Simulation summary

| Formula | Symmetry | Theory | Remark | Result |
|---|---|---|---|---|
| GaVSiO5 | Pnma, no. 62 | HSE06 | - | net moment 0.00 μB/formula unit |
| MnFeGe | P-3m1, no. 164 | r2SCAN | - | total magnetic moment 1.67 μB per formula unit |
| Ba2CuCl6 | P21/c | r2SCAN+rVV10 | - | magnetic moment 1.00 μB per formula unit |
| LaCu3Fe4O12 | Im-3, no. 204 | r2SCAN | - | total magnetic moment per formula unit 14.0 μB |
| FeRhSi | P4/nmm, no. 129 | r2SCAN | - | net moment m per formula unit 0.00 μ_B |
| CrWB4 | P6/mmm, no. 191 | optB86b-vdW | other calculations of this phase find no net moment | magnetic moment 1.32 μB per formula unit |
| GdH3 | P63/mmc, no. 194 | OFR2 | other calculations of this phase find no net moment | net magnetic moment 7.00 μB/formula unit |
| Hf2MoPd | P4/mmm, no. 123 | r2SCAN | - | magnetic moment 0.00 μB/formula unit |
| CsZn4As3 | P4/mmm, no. 123 | r2SCAN | - | total spin moment 0.00 μB per formula unit |
| CdAl4As4S | R3m, no. 160 | r2SCAN | - | total spin moment per formula unit 0.00 μB |
| Mg3P2 | P-3m1, no. 164 | r2SCANh | - | total spin moment per formula unit 0.00 μB |
| V4C2SbAs | P-6m2, no. 187 | r2SCAN | - | net moment m per formula unit 0.00 μ_B |
| VRuFe4 | F-43m, no. 216 | AM05 | doubtful; another spin order may be lower | magnetic moment per formula unit 7.07 μB |
| CoPd2Be3 | P-3m1, no. 164 | r2SCAN | - | magnetic moment per formula unit 0.00 μB |
| CoCu | P4/nmm, no. 129 | WC | another spin order may be lower | total magnetic moment 1.47 μB per formula unit |
| Cu2Fe2WS5 | P-1, no. 2 | r2SCAN+rVV10 | - | magnetic moment 0.13 μB per formula unit |
| Zr2WVO8 | Cmmm, no. 65 | LAK | another spin order may be lower | total magnetic moment 3.00 μB/formula unit |
| Cs2Se | Pnma, no. 62 | r2SCAN+rVV10 | - | magnetic moment 0.00 μB per formula unit |
| CrSiSe3 | R-3, no. 148 | r2SCAN+rVV10 | - | net moment 0.00 μB/formula unit |
| RbLiCuAlSnS5 | P2221, no. 17 | HSE06 | - | net magnetic moment 0.00 μB per formula unit |
| MnRu2Sb | Fm-3m | optB86b-vdW+SOC | other calculations of this phase find no net moment | magnetic moment per formula unit 4.02 μB |
| SnGeSe2 | R3m, no. 160 | r2SCAN | - | net moment m per formula unit 0.00 μ_B |
| Mn2MoTc2F15 | Cc, no. 9 | r2SCAN+U | - | net magnetic moment 0.00 μB per formula unit |
| Bi2O2(TeO3) | Cmce, no. 64 | r2SCAN+rVV10 | - | total spin moment per formula unit 0.00 μB |